Calculations on Ti2SnO6 (P4_2/mnm, no. 136) with hybrid DFT (HSE06) yield a net magnetic moment of 0.00 μB/formula unit.

With r²SCAN+rVV10, we obtain for TlAgSe (Pnma, no. 62) a net magnetic moment of 0.00 μB/formula unit.

Calculations on BaHgS2 (Pmc2_1, no. 26) with DFT (r2SCAN) yield a net magnetic moment of 0.00 μB/formula unit.

Calculations on Cs2MgTiO4 (Pca21) with r²SCAN+rVV10 yield a net magnetic moment of 0.00 μB/formula unit.

Calculations on Sc2HfCo3 (P4/mmm, no. 123) with HSEsol yield a net magnetic moment of 1.27 μB/formula unit.

With DFT (r2SCAN), we obtain for Ag3CuZnBeSi2Se7S (P1, no. 1) a net magnetic moment of 0.00 μB/formula unit.

With DFT-PBE, we obtain for Na3Ag3Sb2 (R-3m, no. 166) a net magnetic moment of 0.00 μB/formula unit.

Calculations on OsCu2Zn3 (Cmmm) with DFT (r2SCAN) yield a net magnetic moment of 0.00 μB/formula unit.

Calculations on MnAu4 (I4/m) with DFT-PBEsol yield a net magnetic moment of 4.07 μB/formula unit.

Calculations on Cs2AgMnCl6 (I4/mmm, no. 139) with DFT-PBE yield a net magnetic moment of 4.0 μB/formula unit.

Calculations on FeSnSbO6 (P-31c, no. 163) with r²SCAN+U yield a net magnetic moment of 0.00 μB/formula unit.

Calculations on Ho2CF2 (P-3m1) with HSE12 (remark: other calculations of this phase find no net moment) yield a net magnetic moment of 8.0 μB/formula unit.

With DFT (r2SCAN), we obtain for Ba3Ni3As4 (Cmcm, no. 63) a net magnetic moment of 0.00 μB/formula unit.

Calculations on Ti3Si3TeSe2 (Cmm2) with r²SCAN+rVV10 yield a net magnetic moment of 0.00 μB/formula unit.

Calculations on Sr2N (P-3m1, no. 164) with r²SCAN+rVV10 yield a net magnetic moment of 0.00 μB/formula unit.

Calculations on Ra2Ba2CuAsS3 (P6_3/mmc, no. 194) with DFT (r2SCAN) yield a net magnetic moment of 0.00 μB/formula unit.

Calculations on Zr2RuO6 (P2_1/c, no. 14) with DFT (r2SCAN) yield a net magnetic moment of 0.00 μB/formula unit.

Calculations on LaAsSe (P4/nmm, no. 129) with r²SCAN+rVV10 yield a net magnetic moment of 0.00 μB/formula unit.

Calculations on MnPtCoAl (F-43m, no. 216) with DFT-PBEsol yield a net magnetic moment of 5.0 μB/formula unit.

Calculations on NiHfS2 (P6_3mc, no. 186) with DFT (r2SCAN) yield a net magnetic moment of 0.00 μB/formula unit.

Calculations on Fe4Pt3Ni (C2/m, no. 12) with DFT (r2SCAN) yield a net magnetic moment of 14.32 μB/formula unit.

With DFT (LDA), we obtain for TiAlO3 (R3c, no. 161) (remark: another spin order may be lower) a net magnetic moment of 1.00 μB/formula unit.

With DFT-PBEsol, we obtain for SrFeNO2 (P4/mmm) (remark: another spin order may be lower) a net magnetic moment of 2.14 μB/formula unit.

With LDA+U, we obtain for C18H19Cl2FeN6O3S2 (Cc, no. 9) (remark: another spin order may be lower) a net magnetic moment of 5.00 μB/formula unit.